- rhombohedral Ge9Si in R3m: GFN1-xTB (tight binding) volume of the unit cell (hexagonal axes) 723.6 Å³, number of formula units Z 3
- monoclinic ClO2BF4 in Cc: r2SCAN+D4 cell volume (32 atoms) 411.2 Å³, volume per atom 12.85 Å³
- tetragonal GeSiO4 in I4_1md: DFT (r2SCAN) conventional cell volume 205.0 Å³, number of atoms in the cell 24
- rhombohedral AuIrF6 in R-3: MACE-MPA-0 (machine-learned potential) unit cell volume (hexagonal axes) 383.3 Å³, number of formula units Z 3
- cubic ZnRh2Zr in Fm-3m: DFT (r2SCAN) unit cell volume 245.2 Å³, number of atoms in the cell 16
- D019 Ti3Sn in P63/mmc: PET-OMat-S (machine-learned potential) unit cell volume (Z = 2) 144.3 Å³
- orthorhombic Ni3Pd2PtFe2 in Pmm2: PET-OMat-S (machine-learned potential) unit cell volume 103.4 Å³, number of formula units Z 1, volume per atom 12.93 Å³
- NiBi in Cmcm: DFT (LDA) cell volume V (8 atoms) 141.8 Å³
- monoclinic CaSiB2O6 in C2/c: DFT (PBE) unit cell volume (Z = 4) 336.4 Å³
- orthorhombic CrBeCs2S4 in Fddd: r2SCAN+rVV10 unit-cell volume 1805 Å³, number of atoms in the cell 64
- monoclinic Mg5SrTe6 in C2/m: MACE-MPA-0 (machine-learned potential) unit cell volume 685.3 Å³, number of formula units Z 2, volume per atom 28.56 Å³
- monoclinic Al3As2P in Cc: PET-OMat-S (machine-learned potential) cell volume (24 atoms) 542.3 Å³
- hexagonal SnPt2Sc in P6_3/mmc: r2SCAN+D3(BJ)-ATM unit cell volume (Z = 2) 147.8 Å³
- cubic Zn4SeS3 in P-43m: DFT (PBEsol) unit cell volume 164.0 Å³, number of formula units Z 1
- Ti2AlN in P63/mmc: SCAN+rVV10 conventional cell volume 103.9 Å³, number of atoms in the cell 8, volume per atom 12.98 Å³
- InAl4N5 in Cc: hybrid DFT (HSE06) unit-cell volume (40 atoms) 449.6 Å³, volume per atom 11.24 Å³
- trigonal SCl9P in P3: r2SCAN+D4 cell volume (Z = 1) 412.8 Å³, volume per atom 37.53 Å³
- tetragonal AgK5O2S in P4/mmm: SevenNet-l3i5 (machine-learned potential) unit cell volume 256.9 Å³, number of atoms in the cell 9
- monoclinic ZnCu2SiSe3S in Cm: DFT (r2SCAN) volume of the conventional unit cell 324.2 Å³, number of atoms in the cell 16, volume per atom 20.26 Å³
- HfOsCoGa in F-43m: revTPSS unit-cell volume 228.5 Å³, number of formula units Z 4
- monoclinic AlAsS2 in P2/c: PET-OMAD-S (machine-learned potential) unit cell volume 153.0 Å³, number of atoms in the cell 8
- tetragonal Cd4SeTe3 in P-4m2: DFT (PBE) volume of the unit cell (8 atoms) 280.5 Å³
- tetragonal Hf3MgS6 in I4_1/amd: r2SCAN+rVV10 volume of the unit cell (Z = 8) 1716 Å³
- TeS2 in Pbcn: r2SCAN+rVV10 conventional cell volume (Z = 4) 342.8 Å³
- CdHgZn8Se6Te4 in C2: DFT (PBEsol) cell volume V 1024 Å³, number of formula units Z 2, volume per atom 25.61 Å³
- κ-Co3AlC in Pm-3m: DFT (r2SCAN) volume of the unit cell (Z = 1) 51.40 Å³
- orthorhombic Ca2BaS3 in Immm: HSEsol unit cell volume 308.9 Å³, number of atoms in the cell 12, volume per atom 25.74 Å³
- monoclinic Al3Ga2InN6 in Pm: DFT (PBEsol) cell volume 138.3 Å³, number of atoms in the cell 12, volume per atom 11.53 Å³
- orthorhombic Ta3Zr2HfN6 in Pmm2: PET-MAD-S 1.6 (machine-learned potential) volume of the conventional unit cell 136.2 Å³, number of formula units Z 1, volume per atom 11.35 Å³
- hexagonal InY2RbSe4 in P-6m2: r2SCAN+rVV10 volume of the unit cell (8 atoms) 232.6 Å³
- tetragonal SnPbCs2Br6 in P4/m: PET-OMat-S+D3(BJ) (machine-learned potential) volume of the unit cell (Z = 1) 394.8 Å³
- Ag3AuHg4Te4I4 in Pm: DFT (PBEsol) conventional cell volume 525.4 Å³, number of formula units Z 1, volume per atom 32.84 Å³